Computed values

compound, space group, case, functional, remark, result
BaBOF3, P21/c, at 600 K, r2SCAN, -, upper cut-off frequency enclosing 50% of the integrated spectral thermal conductivity κ(ω) for 100 nm grains 124 cm^-1; upper cut-off frequency enclosing 90% of the integrated spectral thermal conductivity κ(ω) for 100 nm grains 854 cm^-1
pyrochlore lanthanum zirconate (110)/half-Heusler TaRuSb(110) junction, -, -, r2SCAN+rVV10, -, work of separation per unit area 1.15 J/m^2; minimum interfacial distance 1.93 Å; dipole-induced potential shift at the interface -1.47 eV
BaAg2GeSe2S2, No. 5, -, r2SCAN+rVV10, without LO-TO splitting, highest Γ-point phonon frequency 379 cm^-1
Ba2Pt3AuGa4, No. 115, "Vac_{Pt}× (4-fold site), supercell of 30 atoms", PBEsol, -, density of electronic states g(E) within roughly 0.4 eV on either side of the Fermi level 0.591 states/eV per atom
Li2MoO4, R-3, "(11-20) surface, ending in O over 2 O, from the bulk band edges", HSE06, -, surface electron affinity (EA) 3.48 eV
(Br5)(AsF6), No. 15, -, r2SCAN+rVV10, -, ΔE_hull 30 meV per atom; cohesive energy Ec 2.59 eV/atom; density 3.31 g/cm³
Sr2Cu3O5, Immm, -, r2SCAN, -, mean Bader effective charge QB of Sr 1.58 e; mean Bader effective charge QB of Cu 1.06 e; mean Bader effective charge QB of O -1.27 e
Fe9Co7, No. 221, -, r2SCAN, -, mean Bader effective charge QB of Fe 0.21 e; mean Bader effective charge QB of Co -0.26 e
VCrAl, No. 107, "u: 6.3, j: 0.76, double counting: fixed, bands: r2scan, kelvin: 600", "r2SCAN+DMFT at 600 K with U = 6.3 eV, J = 0.76 eV and a fixed double counting, paramagnetic", -, paramagnetic DMFT band gap 0.0 eV; maximum persistent local magnetic moment along one axis in the paramagnetic state (DMFT) 0.38 μ_B; highest DMFT-calculated instantaneous local moment along the quantization axis 2.07 μ_B
ZnGaAlTe2Se2, No. 1, hole-type charge carriers, HSE06 + spin-orbit coupling, -, "Seebeck coefficient (1e+18 cm⁻³ doping, 900 K) 647 uV/K; Seebeck coefficient (1e+19 cm⁻³ doping, 900 K) 450 uV/K; Seebeck coefficient (1e+20 cm⁻³ doping, 900 K) 263 uV/K; Seebeck coefficient (1e+21 cm⁻³ doping, 900 K) 122 uV/K"
Y2Mo4O15, No. 14, O_{i}, HSE06, -, (0/+2) transition level above the valence band 1.57 eV; (0/+2) transition level below the conduction band 3.23 eV; (-1/0) acceptor level above the valence band 3.09 eV; (-1/0) acceptor level below the conduction band 1.70 eV; (-2/-1) double acceptor level above the valence band 3.29 eV; (-2/-1) double acceptor level below the conduction band 1.51 eV
Ba2Au6Sn3, No. 189, -, r2SCAN, -, theoretical fundamental gap including spin–orbit effects 0.00 eV